{"compound": "Bi3In3Zr10", "space_group": "P-62m", "method": "r2SCAN meta-GGA", "permittivity at 633 nm (ε1)": 3.4, "permittivity at 633 nm (ε2)": 21}